Within r²SCAN, Zn4Sn4SbP7 [P1] is found to have a volume of the conventional unit cell of 377.1 Å³ and a number of formula units Z of 1. Within r2SCAN+rVV10, Hg$_2$H$_2$F$_7$ [P-1] is found to have a volume of the conventional unit cell (Z = 1) of 126.6 Å³. Within HSE, BeCd$_4$SeTe$_4$ [Imm2] is found to have a volume of the conventional unit cell of 622.5 Å³, a number of atoms in the cell of 20 and a volume per atom of 31.12 Å³. MgMnOSe [Pm] was studied in PET-OMat-S (machine-learned potential), where its volume of the conventional unit cell equals 62.97 Å³ and its number of atoms in the cell equals 4. ordered GaP$_{0.75}$Sb$_{0.25}$ [Amm2] was studied in PET-OMAD-S (machine-learned potential), where its volume of the conventional unit cell equals 352.5 Å³ and its number of atoms in the cell equals 16. SC16 GaAs [Pa-3] was studied in GGA-PBEsol, where its volume of the conventional unit cell (Z = 8) equals 332.4 Å³ and its volume per atom equals 20.78 Å³. Within r2SCAN0+SOC, ordered BaSe$_{0.25}$Te$_{0.75}$ [Pmmm] is found to have a volume of the conventional unit cell of 335.9 Å³, a number of atoms in the cell of 8 and a volume per atom of 41.99 Å³. Ni3Co2Cu [P-3m1] was studied in r2SCAN+rVV10, where its volume of the conventional unit cell equals 65.42 Å³ and its number of formula units Z equals 1. Within GGA-PBEsol, ordered Ag$_2$Te$_{0.5}$Se$_{0.5}$S$_2$ [Cm] is found to have a volume of the conventional unit cell of 379.5 Å³ and a number of atoms in the cell of 20. Fe$_2$Bi$_3$SbF$_{16}$ [Cm] was studied in r²SCAN, where its volume of the conventional unit cell (Z = 2) equals 641.9 Å³. Gd$_3$ZnGaS$_7$ [P6$_3$] was studied in PBE+U, where its volume of the conventional unit cell (Z = 2) equals 524.4 Å³ and its volume per atom equals 21.85 Å³. Within GGA-PBEsol, LaFeGeH [P4/nmm] is found to have a volume of the conventional unit cell (8 atoms) of 126.9 Å³ and a volume per atom of 15.86 Å³. La$_2$ZrO$_5$ [Pnma] was studied in r²SCAN, where its volume of the conventional unit cell (Z = 4) equals 430.4 Å³ and its volume per atom equals 13.45 Å³. Au$_7$Zn$_2$Ga$_2$ [Imm2] was studied in r²SCAN, where its volume of the conventional unit cell equals 370.5 Å³, its number of atoms in the cell equals 22 and its volume per atom equals 16.84 Å³. Tl4InO2Br3 [P-4m2] was studied in r2SCAN+rVV10, where its volume of the conventional unit cell (10 atoms) equals 253.4 Å³. TeSe2 [Fdd2] was studied in vdW-DF-cx, where its volume of the conventional unit cell equals 645.9 Å³ and its number of atoms in the cell equals 24. Within GGA-PBEsol, anatase HfO$_2$ [I4$_1$/amd] is found to have a volume of the conventional unit cell of 165.1 Å³, a number of formula units Z of 4 and a volume per atom of 13.76 Å³. oP10-FeB$_4$ was studied in SCAN, where its volume of the conventional unit cell equals 70.65 Å³, its number of formula units Z equals 2 and its volume per atom equals 7.065 Å³. YNbO4 [P21/c] was studied in SevenNet-0 (machine-learned potential), where its volume of the conventional unit cell equals 163.6 Å³ and its number of atoms in the cell equals 12. HgZn$_2$Sn$_2$Te$_5$ [Imm2] was studied in PET-OMAD-S (machine-learned potential), where its volume of the conventional unit cell (20 atoms) equals 534.3 Å³. Within r2SCAN+SOC, PtRh$_3$Cu$_2$Al$_6$ [I4mm] is found to have a volume of the conventional unit cell (Z = 2) of 319.3 Å³. KAgY2S4 [R-3m] was studied in r²SCAN, where its volume of the conventional unit cell (hexagonal axes) equals 566.9 Å³, its number of formula units Z equals 3 and its volume per atom equals 23.62 Å³. Within mBEEF, ScPdAgZn [F-43m] is found to have a volume of the conventional unit cell of 266.7 Å³, a number of formula units Z of 4 and a volume per atom of 16.67 Å³. Within r²SCAN, Hg3V2O6 [C2/m] is found to have a volume of the conventional unit cell of 400.4 Å³ and a number of formula units Z of 2.